r²SCAN+rVV10 predicts that BiTeCl (P63mc) has a Bi 6s electron count per atom (filled states) of 2.0, a Bi 6s-band center vs. VBM (occupied states) of -10.17 eV, a Bi 6p electron count per atom (filled states) of 2.4, a Te 5s electron count per atom (filled states) of 1.9, a Te 5s-band center vs. VBM (occupied states) of -10.21 eV and a Te 5p electron count per atom (filled states) of 4.2.
r²SCAN+rVV10 gives Br6Ga2Hg (C2/c, #15) a zz component of the Ga electric-field-gradient tensor in its principal axis system of -10.2 ×10²¹ V/m², a η_Q(Ga) of 0.60, a magnitude of C_Q(Ga) of 42.2 MHz and a frequency of the uppermost Ga NQR line of 22.3 MHz.
r²SCAN+rVV10 gives S3SbY (P21/c, #14) a mean atomic volume of 24.9 Å^3/atom.
DFT-r2SCAN predicts that the (101) surface plane of Ga2MgTe4 (I-42m, #121) (10.7-Å-thick slab) has a conduction band minimum below the vacuum level of 4.11 eV.